Within DFT-r2SCAN, VNiGe in Pnma is found to have a shear modulus G of 86.2 GPa, an E of 218 GPa, a Poisson coefficient of 0.27, a density of 7.66 g cm⁻³, a B of 155 GPa and an elastic anisotropy (universal index) of 0.34.
Within r²SCAN+rVV10, VSb3Se8 in R-3m, #166 is found to have a shear modulus G of 20.9 GPa, an E of 52.1 GPa, a Poisson coefficient of 0.25, a density of 5.64 g cm⁻³, a B of 27.4 GPa and an elastic anisotropy (universal index) of 3.4.
Within DFT-r2SCAN, NiAgLi4O3 in P4/mmm, #123 is found to have a shear modulus G of 31 GPa and an E of 83 GPa.
Y2LaS3 in Immm, #71 was studied in DFT-r2SCAN, where its shear modulus G equals 44.8 GPa, its E equals 116 GPa, its Poisson coefficient equals 0.29, its density equals 5.06 g cm⁻³, its B equals 93.9 GPa and its elastic anisotropy (universal index) equals 2.6.
Co2CaGeN in Cmcm, #63 was studied in DFT-r2SCAN, where its shear modulus G equals 74 GPa and its E equals 186 GPa.
Within DFT-r2SCAN, SnCdCu2TeSe3 in Cm, #8 is found to have a shear modulus G of 21 GPa and an E of 57 GPa.
Within DFT-r2SCAN, UIn2O6 in P321, #150 is found to have a shear modulus G of 46 GPa and an E of 126 GPa.
Within r²SCAN+D4, yttrium(III) telluride in Fddd, #70 is found to have a shear modulus G of 23 GPa and an E of 56 GPa.